## Hf2NbSb [P4/mmm]
rSCAN results
unit-cell volume: 82.31 Å³
number of atoms in the cell: 4
volume per atom: 20.58 Å³

## Zr(SCN)2Cl2 [P-1]
r2SCAN+D4 results
unit cell volume (9 atoms): 197.5 Å³
volume per atom: 21.94 Å³

## Ag2Bi2O2SSe [P4mm]
BEEF-vdW results
unit-cell volume: 155.1 Å³
number of formula units Z: 1

## trigonal ordered HfS1.2Te0.8 [P3m1]
rev-vdW-DF2 results
volume of the conventional unit cell: 376.3 Å³
number of atoms in the cell: 15
volume per atom: 25.09 Å³

## trigonal SnSiO4 [P321]
MACE-MPA-0 (machine-learned potential) results
conventional cell volume: 238.6 Å³
number of formula units Z: 2

## tetragonal ZnY2GeN4 [I-42m]
MS0 results
cell volume V (Z = 2): 235.5 Å³

## nickel (Ni)
DFT-PBE results
unit-cell volume: 43.44 Å³
number of atoms in the cell: 4

## rhombohedral ordered Cd0.5Zn0.5Te [R3m]
SevenNet-l3i5 (machine-learned potential) results
unit cell volume (hexagonal axes, 12 atoms): 394.9 Å³

## Sr2Pb3 [P4/mbm]
MACE-MPA-0 (machine-learned potential) results
unit cell volume: 357.1 Å³
number of formula units Z: 2

## orthorhombic cesium erbium cadmium telluride CsErCdTe3 [Cmcm]
r2SCAN+rVV10 results
unit cell volume: 874.6 Å³
number of formula units Z: 4

## trigonal lithium strontium lead antimonide Li2SrPbSb2 [P-3m1]
DFT-r2SCAN results
unit cell volume: 160.8 Å³
number of formula units Z: 1

## cubic V4Mn3Cu intermetallic [Im-3m]
DFT-r2SCAN results
unit cell volume: 213.3 Å³
number of formula units Z: 2

## trigonal Se3S [P3121]
DFT-r2SCAN results
unit-cell volume (12 atoms): 346.8 Å³
volume per atom: 28.90 Å³

## tetragonal RuNi2Pt2Pd intermetallic [I-4m2]
DFT-PBEsol results
volume of the conventional unit cell: 316.5 Å³
number of formula units Z: 4

## orthorhombic SrNiIn4 intermetallic [Cmcm]
DFT-r2SCAN results
unit cell volume (24 atoms): 563.8 Å³

## monoclinic BaIn4Bi2 intermetallic [C2/m]
DFT-HSE06 results
cell volume V (Z = 2): 447.3 Å³
volume per atom: 31.95 Å³